r2SCAN+SOC gives electrons as charge carriers in Zn4P6N12Se [I-43m, No. 217] a (S²σ/τ)_max at room temperature of 5.4 ×10¹⁰ W/(m K² s), a (S²σ/τ)_max at T = 600 K of 17 ×10¹⁰ W/(m K² s) and a (S²σ/τ)_max at T = 900 K of 30 ×10¹⁰ W/(m K² s).
HSE06 predicts that a Ba2IrNiZn6(11-20) slab [R-3m, No. 166] (13.2 Å thick film) has a N(E) within ~0.2 eV of EF of 0.331 states/eV per atom.
r2SCAN predicts that La3Y2 [R-3m] has a bare intraband plasma frequency ħω_p of 3.03 eV, a lowest of the three principal unscreened plasma energies of 2.80 eV, an energy of the lowest plasmon mode of 10.64 eV, a LSPR quality factor −ε′/ε″ (λ = 633 nm) of 0.34, a solar absorptance of an opaque sample of 37 % and a visible transmittance T_vis at a film thickness of 10 nm of 20 %.
LDA gives Rh2CuGe [Fm-3m, No. 225] a N(E) within ~0.2 eV of EF of 0.391 states/eV per atom and a Fermi velocity averaged over the Fermi surface of 5.188 10⁵ m/s.
r2SCAN+rVV10 predicts that Ba2ScAlTe5 [Cmc21] has a constant-volume specific heat (Cv, 298 K) of 0.220 J/(g K).
r2SCAN predicts that Ti3TaN [C2/m, No. 12] has an interband contribution to ε2 at 0.5 eV of 99, an interband contribution to ε2 at 0.75 eV of 57, an interband contribution to ε2 at 1 eV of 40, an interband contribution to ε2 at 1.25 eV of 35, an interband contribution to ε2 at 1.5 eV of 30 and an interband contribution to ε2 at 2 eV of 20.
r2SCAN gives Cu2HgO4 [I4_1/a, No. 88] a m*_DOS (electrons) of 2.2 m0, a CB effective density of states at room temperature of 8e+19 cm⁻³, an energy separation between the two lowest conduction bands of 0.80 eV, a hole effective mass mh* of 3.9 m0, a density-of-states mass md* for holes of 3.7 m0 and an effective density of states in the valence band at room temperature of 1.8e+20 cm⁻³.
r2SCAN predicts that BaAgCuF6 [P312, No. 149] has an effective mass of electrons in the (001) plane of 4.0 m0 and an electron effective mass along the c axis of 9.1 m0.
r2SCAN+U+rVV10 gives WTeCl9 [P-1] a mean W Bader volume of 11.7 Å3, a mean Te Bader volume of 19.0 Å3 and a mean Cl Bader volume of 29.3 Å3.
r2SCAN+rVV10 gives ZnGaAlTeSe3 [P1] (at 300 K) a lattice contribution to the thermal conductivity of 7.8 W/m-K, a lattice thermal conductivity κl in the absence of isotopic disorder of 8.0 W/m-K, a lattice thermal conductivity at a crystallite size of 100 nm of 3.9 W/m-K, a thermal diffusivity α (lattice only) of 5.1 mm²/s, a CV of 1.52 MJ/(m³ K) and a heat-capacity-weighted anharmonic linewidth-to-frequency ratio in percent of 0.74.
r2SCAN with HSE06 band edges predicts that a Li(Mg) center in dolomite-type MgSn(BO3)2 (growth conditions giving the lowest defect formation energy) (remark: further charges may be stable) has a defect formation energy of the 0 charge state for EF at the valence band edge of 2.19 eV and a defect formation energy of the -1 charge state for EF at the valence band edge of 3.66 eV.
r2SCAN predicts that Ti3SnB [Pm-3m, No. 221] has a mean Ti Bader volume of 11.3 Å3, a mean Sn Bader volume of 30.4 Å3 and a mean B Bader volume of 15.6 Å3.